Computed values

When Cd4SSe2Te (P-4m2) is calculated with DFT-r2SCAN, the unit-cell volume is 235.7 Å³, the number of formula units Z is 1 and the volume per atom is 29.46 Å³.
We ran r²SCAN+U+rVV10 on Tl2HgVCl6 (I4/m) and found that its conventional cell volume (20 atoms) is 512.0 Å³.
We ran DFT (LDA) on SnAs (I4mm) and found that its unit cell volume is 94.49 Å³ and its number of atoms in the cell is 4.
When TaAs (I41md) is calculated with MACE-MPA-0 (machine-learned potential), the cell volume V is 139.6 Å³, the number of atoms in the cell is 8 and the volume per atom is 17.45 Å³.
When Fe2Pd6Ga (C2/m) is calculated with DFT-r2SCAN, the unit cell volume is 258.5 Å³, the number of formula units Z is 2 and the volume per atom is 14.36 Å³.
We ran MS0 on HfAuZn (P-6m2) and found that its unit-cell volume is 50.65 Å³ and its number of atoms in the cell is 3.
We ran r²SCAN+rVV10 on Ca2Pb2Mg2WTeO12 (P1) and found that its unit cell volume is 242.0 Å³, its number of atoms in the cell is 20 and its volume per atom is 12.10 Å³.
We ran r²SCAN+rVV10 on CsAg3O2 (P-3m1) and found that its unit cell volume (6 atoms) is 139.9 Å³ and its volume per atom is 23.32 Å³.
We ran DFT-r2SCAN on Ca6In2NF (Fm-3m) and found that its unit cell volume (40 atoms) is 966.0 Å³.
We ran DFT-PBEsol on SrAg2SeTe (P3m1) and found that its conventional cell volume is 129.1 Å³ and its number of atoms in the cell is 5.
When Ti6MnCo (Cmmm) is calculated with DFT-PBEsol, the unit cell volume is 232.0 Å³, the number of formula units Z is 2 and the volume per atom is 14.50 Å³.
When Cu2Ti2O5 (P-1) is calculated with DFT-r2SCAN, the cell volume (Z = 2) is 213.7 Å³ and the volume per atom is 11.87 Å³.